Computed values

Within LDA, tetragonal Pt₄Ni (I4/mmm, #139) is found to have a volume of the unit cell of 138.3 Å³ and a number of formula units Z of 2.
tetragonal Cs₃Eu₂I₂Br₅ (I4/mmm, #139) was studied in r²SCAN+rVV10, where its volume of the unit cell (24 atoms) equals 1044 Å³ and its volume per atom equals 43.51 Å³.
rhombohedral Co₉NiH₂ (R-3m, #166) was studied in r2SCAN, where its volume of the unit cell (hexagonal axes) equals 337.3 Å³, its number of formula units Z equals 3 and its volume per atom equals 9.370 Å³.
rhombohedral RbScTe₂ (R-3m, #166) was studied in r2SCAN, where its volume of the unit cell (hexagonal axes, Z = 3) equals 412.8 Å³.
monoclinic Ga₅ScN₆ (Cm, #8) was studied in GFN1-xTB (tight binding), where its volume of the unit cell (24 atoms) equals 296.0 Å³.
Within r2SCAN, Ta5Se4 (I4/m) is found to have a volume of the unit cell of 333.5 Å³ and a number of formula units Z of 2.
Within PBE, trigonal ordered Cd₀.₅Zn₀.₅O (P3m1, #156) is found to have a volume of the unit cell (4 atoms) of 58.65 Å³.
Within HSE06+D3, orthorhombic C₅H₇F₂N₅ (Pnma, #62) is found to have a volume of the unit cell of 687.1 Å³ and a number of formula units Z of 4.
cubic V (Im-3m, #229) was studied in MEAM (force field), where its volume of the unit cell (2 atoms) equals 27.85 Å³.
rhombohedral In₄Ga₃PAs₆ (R3m, #160) was studied in PET-OMat-S (machine-learned potential), where its volume of the unit cell (hexagonal axes, Z = 3) equals 1122 Å³.
MgZnO2 (R3m) was studied in rigid-ion Morse (force field), where its volume of the unit cell (hexagonal axes) equals 142.6 Å³ and its number of formula units Z equals 3.
Fe2IrH6 (P21/c) was studied in r2SCAN, where its volume of the unit cell equals 138.4 Å³ and its number of formula units Z equals 2.